First-principles data

Compound & Symmetry & Theory & Remark & RPBE energy of N$_2$ fragments coadsorbed on neighboring sites [eV] \\
\hline
IrOs (102) & P4/nmm & RPBE & on (102), next to Ir and Os & -0.99 \\